{"formula": "α-Bi₂Mg₃", "xc": "G0W0 from HSE06 with spin-orbit coupling", "signed inversion gap at the G0W0 level (negative when bands are inverted) [eV]": 0.05, "class margin from G₀W₀ quasiparticle energies [eV]": 0.05, "lasting inversion energy E_inv at the G_0W_0 level [eV]": 0.05}
{"formula": "cubic MnSe(100) on tetragonal Na₃PaF₈(001)", "xc": "r2SCAN+rVV10", "work of separation per unit area [J m-2]": 0.32, "smallest cross-interface atomic separation [Å]": 2.09, "interfacial dipole energy [eV]": 2.61}
{"formula": "Aurivillius-phase Bi₂CaO₉Ta₂", "sg": "Cmc2₁", "case": "dysprosium-for-calcium substitution (Dy(Ca)), growth conditions giving the lowest defect formation energy", "xc": "r2SCAN with HSE06 band edges", "remark": "further charges may be stable", "midgap formation energy [eV]": -0.49}
{"formula": "Cr₃MnTe₈", "sg": "R3̄m", "xc": "r2SCAN+rVV10", "net magnetic moment of the monolayer [μB per formula unit]": 10.57, "monolayer thickness excluding van der Waals radii [Å]": 3.32, "stacking period per layer in the parent crystal [Å]": 6.41, "shortest interatomic distance between layers [Å]": 3.93}
{"formula": "MoP", "sg": "I41md", "case": "(101) surface, ending in half a plane of P over P and Mo", "xc": "r²SCAN", "workfunction [eV]": 5.33}
{"formula": "Ag₅AsSe₄", "sg": "P1", "xc": "HSE06 with spin–orbit coupling", "thermopower of the undoped material at 900 K assuming DOS-proportional scattering [uV/K]": -656}
{"formula": "Cl₄FK₂V", "sg": "P4/mmm", "xc": "OFR2", "density of electronic states g(E) within roughly 0.2 eV on either side of the Fermi level [states/eV per atom]": 0.362, "near-E_F spin polarization [%]": 100, "largest local spin magnetic moment μ_spin [Bohr magnetons]": 1.834}
{"formula": "K3PmHo2S6", "sg": "C2/m", "xc": "r2SCAN+rVV10", "electron DOS effective mass [m0]": 1.4, "conduction-band effective DOS at 300 K [cm⁻³]": 4.1e+19, "CB1–CB2 separation [eV]": 0.47, "hole effective mass m_h* [m0]": 0.88, "DOS effective mass m*_DOS (holes) [m0]": 1.6, "effective density of states in the valence band at 300 K [cm⁻³]": 5.3e+19}
{"formula": "SSnTe", "sg": "C2/m", "case": "under biaxial strain of +0.8% in the (100) plane", "xc": "r2SCAN+rVV10", "lowest zone-center optical phonon frequency (negative if imaginary) [cm^-1]": 60.38}
{"formula": "(101) high-temperature monoclinic BiO₄P surface", "case": "outermost layer O, subsurface O and BiP", "xc": "r²SCAN", "surface energy σ [J m-2]": 0.53}
{"formula": "Cu2Nb2O7", "sg": "P-1", "xc": "r2SCAN+U", "remark": "the magnetic order is undecided", "magnetic moment per atom [μB per atom]": 0.00}
{"formula": "GaNi₉Sc₂", "sg": "P4/mmm", "xc": "LDA", "density of electronic states g(E) within roughly 0.4 eV on either side of the Fermi level [states/eV per atom]": 1.031, "near-E_F spin polarization [%]": -13.97, "largest local spin magnetic moment μ_spin [Bohr magnetons]": 0.235}